{"compound": "Mn6(PO4)4·H2O", "space_group": "Cc", "method": "r²SCAN+U", "mean Bader basin volume (Mn) [Å³]": 10.9, "mean Bader basin volume (H) [Å³]": 2.0, "mean Bader basin volume (P) [Å³]": 2.8, "mean Bader basin volume (O) [Å³]": 14.8}
{"compound": "LiCaPdAgSb2", "space_group": "R3m", "method": "r²SCAN+rVV10", "volume [Å³ per atom]": 23}
{"compound": "Bi3CoO7", "space_group": "Ama2", "method": "r²SCAN+U shifted to the HSE06 gap", "refractive index at 589 nm (along a)": 2.17, "refractive index at 589 nm (along b)": 2.86, "refractive index at 589 nm (along c)": 2.36}
{"compound": "Pt3Te2", "space_group": "P-3m1", "method": "DFT (r2SCAN)", "magnetic moment [μB per atom]": 0.0}
{"compound": "TiNiZn4Cd2", "space_group": "P4/mmm", "system": "in the MnNiZn4Cd2 lattice", "method": "WC", "density of states within about 0.2 eV of the Fermi level [states/eV per atom]": 0.377}
{"compound": "LaNi3", "space_group": "R-3m", "method": "DFT (r2SCAN)", "magnetisation [T]": 0.078, "spin polarisation at Fermi level [%]": -29}
{"compound": "La5Pt3", "space_group": "P63/mcm", "method": "DFT (r2SCAN)", "wavelength (dip in reflectance) [nm]": 430, "reflectance (dip in reflectance) [%]": 34}
{"compound": "Ag3AsO4", "space_group": "C2/c", "method": "DFT (r2SCAN)", "remark": "without LO-TO splitting", "highest zone-center phonon [cm⁻¹]": 803}
{"compound": "V3Cu(0 1 0) surface", "space_group": "Cmmm", "system": "3.9 Å thick film", "method": "DFT-PBEsol", "density of states within about 0.2 eV of the Fermi level [states/eV per atom]": 1.280}
{"compound": "Mg3N2", "space_group": "Pbcn", "system": "temperature: 300", "method": "DFT (r2SCAN)", "lattice thermal conductivity along c at 300 K by the Boltzmann equation in r2SCAN [W/(m K)]": 10.57}
{"compound": "VCo2Ni(0001) surface", "space_group": "R-3m", "method": "DFT-PBEsol", "surface energy [J/m²]": 2.7}
{"compound": "Bi2Se2S", "space_group": "Pnma", "system": "N_S defect", "method": "hybrid DFT (HSE06)", "remark": "further charges may be stable", "transition level above valence band (+3/+1) [eV]": 0.55, "transition level below conduction band (+3/+1) [eV]": 0.99, "transition level above valence band (+1/-1) [eV]": 0.73, "transition level below conduction band (+1/-1) [eV]": 0.81}
{"compound": "BaSrRuO4", "space_group": "I4mm", "method": "hybrid DFT (HSE06)", "calculated gap of one spin [eV]": 1.28}
{"compound": "Ba2Au6AlBi", "space_group": "R-3m", "method": "DFT (r2SCAN)", "states at the Fermi level [per eV per atom]": 0.34}
{"compound": "ZrTa2B6", "space_group": "P6/mmm", "method": "DFT (r2SCAN)", "plasma frequency [eV]": 7.66, "rms Fermi velocity [×10⁵ m/s]": 9.34, "resistivity times mean free path [×10⁻¹⁶ Ω m²]": 8.03, "lowest plasma frequency [eV]": 7.58, "highest plasma frequency [eV]": 7.82, "resistivity times mean free path along best axis [×10⁻¹⁶ Ω m²]": 7.61}
{"compound": "SbP5", "space_group": "P21/m", "method": "DFT (r2SCAN)", "states at Fermi level with spin-orbit coupling [per eV per atom]": 0.10}
{"compound": "MgZnSe2", "space_group": "P3m1", "system": "Se on Zn's site, in the growth that favours it most", "method": "r²SCAN+rVV10 with HSE06 band edges", "remark": "further charges may be stable", "formation energy with Fermi level at valence band top (charge +2) [eV]": 0.62, "formation energy with Fermi level at valence band top (charge +1) [eV]": 0.92, "formation energy with Fermi level at valence band top (charge 0) [eV]": 1.68, "formation energy with Fermi level at valence band top (charge -1) [eV]": 3.71, "formation energy with Fermi level at valence band top (charge -2) [eV]": 5.57}
{"compound": "Zr2Nb3Ru", "space_group": "P63/mmc", "method": "DFT (r2SCAN)", "electrons per atom (filled shells, Zr 4d)": 2.9, "band centre from the Fermi level (filled shells, Zr 4d) [eV]": -1.39, "electrons per atom (filled shells, Nb 4d)": 4.3, "band centre from the Fermi level (filled shells, Nb 4d) [eV]": -1.84, "electrons per atom (filled shells, Ru 4d)": 7.2, "band centre from the Fermi level (filled shells, Ru 4d) [eV]": -2.73}
{"compound": "YWB4", "space_group": "Pbam", "system": "at 300 K", "method": "DFT (r2SCAN)", "cubic forces at classical thermal displacements percent of harmonic": 11, "four phonon percent of heat carrying phonons scattering": 1, "tunnelling percent of conductivity": 1}
{"compound": "triclinic BiTaO4", "system": "free holes", "method": "r²SCAN+SOC", "Seebeck coefficient at 300 K (doping 1e+18 per cm³) [μV/K]": 588, "Seebeck coefficient at 300 K (doping 1e+19 per cm³) [μV/K]": 390, "Seebeck coefficient at 300 K (doping 1e+20 per cm³) [μV/K]": 198, "Seebeck coefficient at 300 K (doping 1e+21 per cm³) [μV/K]": 48}
{"compound": "Sr3P3N7", "space_group": "P2/c", "method": "DFT (r2SCAN)", "mean on site force constant (Sr) [N/m]": 105, "mean on site force constant (P) [N/m]": 755, "mean on site force constant (N) [N/m]": 369}
{"compound": "Cd3HgBe2Te6", "space_group": "P3m1", "method": "GW (G0W0 from r²SCAN)", "calculated band gap [eV]": 1.4}
{"compound": "TiSe", "space_group": "P21/m", "method": "r²SCAN+rVV10", "states at the Fermi level [per eV per atom]": 0.49}
{"compound": "BaCaAg", "space_group": "P21/c", "method": "r²SCAN, from the optical spectrum", "plasma energy of the free electrons [eV]": 2.42}
{"compound": "MgHgSn2P4", "space_group": "I-4", "system": "Mg vacancy, in the growth that favours it most", "method": "r²SCAN+rVV10 with HSE06 band edges", "remark": "further charges may be stable", "formation energy with Fermi level in mid gap [eV]": 2.19}
{"compound": "Na4Ac3PuS8", "space_group": "R-3m", "method": "r²SCAN+rVV10", "magnetic moment [μB per atom]": 0.3}
{"compound": "LaY2Rh3", "space_group": "P-3m1", "method": "DFT (r2SCAN)", "unscreened plasma energy of free electrons [eV]": 4.01, "lowest plasmon [eV]": 11.26, "plasmonic quality −ε1/ε2 at 633 nm": 0.18, "sunlight absorbed by an opaque piece [%]": 42, "daylight through a 10 nm film [%]": 38, "width of hyperbolic range [eV]": 0.00}
{"compound": "BaAg2GeSe2S2", "space_group": "C2", "method": "r²SCAN+rVV10", "bulk over shear modulus": 2.43, "longitudinal sound speed [km/s]": 3.47, "transverse sound speed [km/s]": 1.79, "mean sound speed [km/s]": 2.00, "Debye temperature [K]": 204, "minimum lattice thermal conductivity [W/(m K)]": 0.46}
{"compound": "HfZr2Cu3Al3", "space_group": "Amm2", "method": "DFT (r2SCAN)", "permittivity at 633 nm (ε1)": 3.4, "permittivity at 633 nm (ε2)": 22}
{"compound": "IrTe2", "space_group": "P2/m", "system": "wavelength: 1550, thickness: 10", "method": "r²SCAN, for the best-conducting or the mean polarisation", "remark": "above a zero of ε1 at 0.30 eV that is too damped to count", "energy of the lowest plasmon for the best-conducting or the mean polarisation [eV]": 20.37}
{"compound": "AgSbSe2", "space_group": "Cm", "method": "r²SCAN+rVV10", "mean Bader basin volume (Ag) [Å³]": 20.6, "mean Bader basin volume (Sb) [Å³]": 23.2, "mean Bader basin volume (Se) [Å³]": 26.9}
{"compound": "Ti3NbSn2C2", "space_group": "P3m1", "method": "DFT (r2SCAN)", "permittivity at 633 nm (ε1)": 4.8, "permittivity at 633 nm (ε2)": 15}